DFT results

PBEsol gives Ge3Sn (space group P3m1) a unit cell volume of 102.7 Å³ and a number of formula units Z of 1.
r2SCAN+U predicts that orthorhombic Sr₂Co₂O₅ (strontium cobalt oxide) (space group Pbam) has a unit cell volume of 229.7 Å³ and a number of atoms in the cell of 18.
PBE gives NaCuVO4 (space group Cmcm) (remark: doubtful) a unit cell volume (28 atoms) of 346.3 Å³.
r2SCAN+rVV10 predicts that rhombohedral Y₈RhGe₃Te₄ (space group R-3m) has a unit cell volume (hexagonal axes) of 1299 Å³ and a number of formula units Z of 3.
PBE gives AlB2-type NbB2 (space group P6/mmm) a unit cell volume (3 atoms) of 27.82 Å³.
OFR2 predicts that hexagonal cadmium sulphide has a unit cell volume of 99.84 Å³ and a number of formula units Z of 2.
PET-MAD-S 1.6 (machine-learned potential) predicts that Bi2GeS (space group I-42d) has a unit cell volume (Z = 4) of 540.2 Å³.
r²SCAN gives tetragonal Pt₂FeAl intermetallic (space group I4/mmm) a unit cell volume of 112.7 Å³ and a number of atoms in the cell of 8.